{"compound": "Sc3AlN4", "space_group": "Pm-3m", "method": "DFT (r2SCAN)", "lowest Γ-point phonon frequency excluding acoustic modes (imaginary reported as negative) [1/cm]": -132.8}
{"compound": "C4Ge2Pb3Sn3", "space_group": "Pmm2", "method": "DFT (LDA)", "remark": "doubtful: it includes the strain energy of another functional's geometry", "enthalpy of formation [eV/atom]": 1.0}
{"compound": "Au6HfZn", "space_group": "C2/m", "method": "DFT (r2SCAN)", "electronic DOS at the Fermi energy [per eV per atom]": 0.30}
{"compound": "H2LaNPd", "space_group": "P4/mmm", "method": "DFT (r2SCAN)", "average volume per atom [Å3/atom]": 12}
{"compound": "PRe2", "space_group": "Pnma", "method": "DFT (r2SCAN)", "electronic density of states N(E_F) with SO coupling [per eV per atom]": 0.44}
{"compound": "Cu3SeTe3V(0001)", "space_group": "R3m", "system": "terminated by 3 Cu, with Se beneath", "method": "DFT (r2SCAN)", "workfunction [eV]": 5.6}
{"compound": "O8SnW2", "space_group": "C2/c", "method": "r2SCAN+U", "enthalpy of formation [eV/atom]": -2.1}
{"compound": "K2AlF5·H2O", "space_group": "Cmcm", "method": "DFT (r2SCAN)", "Fröhlich polaron constant α of conduction electrons": 4.67, "electron polaron binding energy E_p [meV]": 223, "m*_pol (electron) [m0]": 1.8, "Frohlich coupling strength for holes": 18.9, "effective LO phonon energy ħω_LO [meV]": 44}
{"compound": "O11Ti4Y2", "space_group": "C2/c", "system": "hole-type charge carriers", "method": "r2SCAN + spin-orbit coupling", "remark": "The holes are so heavy that they may hop rather than move in bands, which the calculation assumes", "thermopower at 900 K for a doping level of 1e+18 cm⁻³ [μV K⁻¹]": 858, "thermopower at 900 K for a doping level of 1e+19 cm⁻³ [μV K⁻¹]": 660, "thermopower at 900 K for a doping level of 1e+20 cm⁻³ [μV K⁻¹]": 462, "thermopower at 900 K for a doping level of 1e+21 cm⁻³ [μV K⁻¹]": 265}
{"compound": "La6Mg5Be7P6N24", "space_group": "P1", "method": "r2SCAN+U, at the ground state's structure", "estimated depth of the Ce³⁺ 5d level below the conduction band edge [eV]": 0.39}
{"compound": "O8TaTi3", "space_group": "R-3", "method": "DFT (PBEsol)", "calculated VBM–CBM gap [eV]": 0.0}
{"compound": "LaCo4Ru", "space_group": "Cmmm", "system": "(011) surface", "method": "DFT (PBEsol)", "workfunction [eV]": 3.7}